MgHgC$_4$N$_4$S$_4$ (No. 82)
functional: AM05+U
calculated smallest direct gap: 2.734 eV

Mo2W2Se3S5 (Cm)
functional: DD-r2SCANH
calculated band gap: 1.37 eV

Y3ZnIn2 (P4/mmm)
functional: DFT (r2SCAN)
resistivity times mean free path along worst axis: 35.8 ×10⁻¹⁶ Ω m²

Be$_5$Te$_3$Se$_2$ (No. 119), iodine dopant on a tellurium site, Wyckoff 4f, x = 0, y = 0.5, z = 0.64, most favourable chemical potentials for this defect
functional: r2SCAN with HSE06 band edges
formation energy with Fermi level at valence band top (charge +1): -0.07 eV
formation energy with Fermi level at valence band top (charge -1): 4.47 eV

C18H12CuN6S4 (P-1)
functional: r2SCAN+rVV10
nearest neighbours (N–H): 1.02 Å
nearest neighbours (C–H): 1.08 Å
nearest neighbours (C–N): 1.16 Å
nearest neighbours (C–C): 1.38 Å
nearest neighbours (C–S): 1.73 Å
nearest neighbours (Cu–S): 2.25 Å

Cd$_4$CsAs$_3$ (No. 166)
functional: r2SCAN+rVV10
interband ε2 (3 eV): 17
interband ε2 (5 eV): 7.7

AlGaPd (No. 216)
functional: DFT (r2SCAN)
wavelength (dip in reflectance): 430 nm
reflectance (dip in reflectance): 29 %

ZnBeGe$_2$As$_4$ (No. 121)
functional: DFT (PBEsol)
elastic constant C44: 57.36 GPa
Poisson's ratio (Hill average): 0.241
longitudinal speed of sound in a polycrystal: 5.057 km/s
transverse speed of sound in a polycrystal: 2.954 km/s
elastic Debye temperature: 354.3 K

Li$_8$N$_2$Te (No. 109), nitrogen-on-tellurium antisite
functional: r2SCAN with HSE06 band edges
zero phonon line (electron capture at charge 0): 2.60 eV
relaxation energy (electron capture at charge 0): 1.03 eV
emission peak if radiative (electron capture at charge 0): 1.57 eV
emission width at 300 K (electron capture at charge 0): 0.59 eV

FeCrF6 (R-3)
functional: r2SCAN+U shifted to the HSE06 gap
refractive index at long wavelengths: 1.61
electronic permittivity: 2.61
refractive index at 589 nm: 1.65
birefringence at long wavelengths: 0.015
birefringence at 589 nm: 0.019
Abbe number: 25

Rh$_4$Mg$_7$La$_3$ (No. 12)
functional: DFT (r2SCAN)
plasma frequency: 3.05 eV
rms Fermi velocity: 4.06 ×10⁵ m/s
resistivity times mean free path: 23.0 ×10⁻¹⁶ Ω m²
lowest plasma frequency: 2.53 eV
highest plasma frequency: 3.46 eV
resistivity times mean free path along best axis: 17.9 ×10⁻¹⁶ Ω m²

Pd$_3$Se$_2$ (No. 155), 7.5 GPa
functional: MGGAC
density of states within about 0.2 eV of the Fermi level: 0.349 states/eV per atom

HgAsP (No. 160)
functional: r2SCAN and r2SCAN+rVV10
remark: signs depend on the cell's orientation
ions' part of the Pockels coefficient (r33): 0.02 pm/V
ions' part of the Pockels coefficient (r51): -0.28 pm/V
ions' part of the Pockels coefficient (r22): -0.25 pm/V
ions' part of the Pockels coefficient (r13): -0.04 pm/V

C10H22O2 (P21/c)
functional: r2SCAN+rVV10
elastic constant (C44): 9.3 GPa
elastic constant (C55): 15.0 GPa
elastic constant (C66): 8.8 GPa
elastic constant (C15): 3.2 GPa
elastic constant (C25): 6.1 GPa
elastic constant (C35): 7.6 GPa

Ru$_2$Cr$_2$O$_{11}$ (No. 155)
functional: r2SCAN+U+rVV10
largest atomic moment: 1.05 μB
magnetisation: 0.00 T
lead of parallel spins over the best other order: -167 meV per magnetic atom

ScSi on CdS(0001)
functional: DFT (r2SCAN)
interface energy: -1.21 J/m²